Computed values

| crystal | space group | method | result |
|---|---|---|---|
| trigonal Mg2HfRh3 | P-3m1 | r2SCAN | energy above the hull (EAH) 5 meV per atom; energy of cohesion 5.15 eV/atom; electronic density of states at the Fermi level N(EF) 0.28 per eV per atom; unrenormalized Sommerfeld coefficient γ0 3.96 mJ/(mol K²); crystallographic density Dx 9.55 g/cm3; E_form (SOC) -0.799 eV/atom |
| rhombohedral Rh3InSnS2 | R-3m | r2SCAN | energy above the hull (EAH) 16 meV per atom; energy of cohesion 4.60 eV/atom; electronic density of states at the Fermi level N(EF) 0.18 per eV per atom; unrenormalized Sommerfeld coefficient γ0 2.94 mJ/(mol K²); crystallographic density Dx 8.09 g/cm3; E_form (SOC) -0.608 eV/atom |
| tetragonal VNi14Pt | P4/mmm | r2SCAN | energy above the hull (EAH) 62 meV per atom; energy of cohesion 4.75 eV/atom; electronic density of states at the Fermi level N(EF) 1.40 per eV per atom; unrenormalized Sommerfeld coefficient γ0 53.0 mJ/(mol K²); crystallographic density Dx 10.1 g/cm3; E_form (SOC) -0.034 eV/atom |
| orthorhombic Mg5ZrAg6 | Immm | r2SCAN | energy above the hull (EAH) 59 meV per atom; energy of cohesion 2.76 eV/atom; electronic density of states at the Fermi level N(EF) 0.41 per eV per atom; unrenormalized Sommerfeld coefficient γ0 11.5 mJ/(mol K²); crystallographic density Dx 6.42 g/cm3 |